Calculated properties

HSE06 run on monoclinic ordered Mg₀.₅Zn₀.₅La₂Ag in C2/m, no. 12 finished: volume of the unit cell = 462.3 Å³, number of atoms in the cell = 16
r2SCAN run on Cu2HgSnTe4 in I-42m finished: volume of the conventional unit cell (16 atoms) = 484.3 Å³
r2SCAN run on PdIn in Pm-3m finished: cell volume V (2 atoms) = 35.06 Å³
PBEsol run on orthorhombic La1 Nb1 O6 Sr2 in Pmm2, no. 25 finished: unit cell volume = 171.1 Å³, number of atoms in the cell = 10
r2SCAN run on orthorhombic Fe4 Ge4 Ho3 in Immm, no. 71 finished: cell volume = 383.5 Å³, number of formula units Z = 2
LDA run on tetragonal Ag1 As2 In3 Se2 in P4̄m2, no. 115 finished: volume of the conventional unit cell = 219.7 Å³, number of atoms in the cell = 8, volume per atom = 27.46 Å³
HSE06 run on SrCuNiF6 in C2 finished: volume of the conventional unit cell (18 atoms) = 255.2 Å³
r2SCAN run on monoclinic Co6 La1 Si6 in C2/m, no. 12 finished: volume of the conventional unit cell = 345.3 Å³, number of atoms in the cell = 26
r²SCAN+rVV10 run on triclinic I2 S2 Ta1 in P1̄, no. 2 finished: volume of the unit cell = 287.1 Å³, number of atoms in the cell = 10
PET-OMat-S (machine-learned potential) run on rhombohedral Co4 Ni1 Pd3 in R3̄m, no. 166 finished: unit cell volume (hexagonal axes) = 305.8 Å³, number of formula units Z = 3, volume per atom = 12.74 Å³
LAK run on trigonal B1 In1 N3 Sc1 in P3m1, no. 156 finished: cell volume (6 atoms) = 60.49 Å³
r2SCAN run on tetragonal Cd1 La1 O1 Sb1 in P4/nmm, no. 129 finished: conventional cell volume (Z = 2) = 185.0 Å³
r2SCAN run on monoclinic Ba4 Bi4 In1 Tl3 in Cm, no. 8 finished: conventional cell volume (Z = 2) = 971.4 Å³
r2SCAN run on tetragonal C2 Ca1 Mn2 in I4/mmm, no. 139 finished: conventional cell volume = 124.4 Å³, number of atoms in the cell = 10
LDA run on face-centered cubic Tc finished: conventional cell volume (4 atoms) = 55.43 Å³, volume per atom = 13.86 Å³
r2SCAN run on monoclinic Cu2 O3 Pb1 in C2/c, no. 15 finished: volume of the conventional unit cell = 325.7 Å³, number of formula units Z = 4, volume per atom = 13.57 Å³